Calculations on ZrNbMn2 (space group P4/mmm, #123) with DFT-LDA yield a magnetic moment per formula unit of 0.00 μB.

With r²SCAN+rVV10, we obtain for Ba2CaI3Br3 (space group P-62m, #189) a magnetic moment per formula unit of 0.00 μB.

With r²SCAN, we obtain for CsIr2In9 (space group P6/mmm, #191) a magnetic moment per formula unit of 0.00 μB.

With r²SCAN+U+rVV10, we obtain for KCrSn2Cl8 (space group P-1, #2) a magnetic moment per formula unit of 3.0 μB.

With HSE, we obtain for Gd3GaO6 (space group Cmc21) a magnetic moment per formula unit of 0.00 μB.

Calculations on MnGe2I6 (space group P-31m, #162) with r²SCAN+rVV10 yield a magnetic moment per formula unit of 0.00 μB.

With GGA-PBE, we obtain for YAsTe (space group Pnma, #62) a magnetic moment per formula unit of 0.00 μB.

Calculations on RuOs3 (space group P6_3/mmc, #194) with r²SCAN yield a magnetic moment per formula unit of 0.00 μB.

Calculations on gamma-Fe2SiO4 (space group Fd-3m) with PBE+U yield a magnetic moment per formula unit of 0.00 μB.

With HSE, we obtain for EuNiGe3 (space group I4mm) (remark: other calculations of this phase find no net moment) a magnetic moment per formula unit of 6.95 μB.

With GGA-PBE, we obtain for WTi2VO8 (space group Pmmm) (remark: another spin order may be lower) a magnetic moment per formula unit of 2.00 μB.

Calculations on ZnIn2SnO6 (space group Ibca, #73) with r²SCAN yield a magnetic moment per formula unit of 0.00 μB.

Calculations on Ca2Ga2O2Se3 (space group Pbcn, #60) with HSE yield a magnetic moment per formula unit of 0.00 μB.

Calculations on Ca3ScAlSb4 (space group Pnma) with r²SCAN+rVV10 yield a magnetic moment per formula unit of 0.00 μB.

Calculations on FeCoP (space group Pnma, #62) with r²SCAN yield a magnetic moment per formula unit of 2.12 μB.

With r²SCAN, we obtain for HgZnO2 (space group R-3m) a magnetic moment per formula unit of 0.00 μB.